According to derived from the RPA on formation and cohesion (on r²SCAN's orbitals), Y₂ScH₆ [Immm] has a RPA formation energy per H atom of -1.08 eV.